Computed values

formula, space group, theory, result
calcium zinc oxide CaZn2O3, No. 31, DFT-HSE06, volume of the conventional unit cell (12 atoms) 154.2 Å³
BaAu5, P6/mmm, r2SCAN+rVV10, volume of the conventional unit cell (Z = 1) 130.7 Å³; volume per atom 21.78 Å³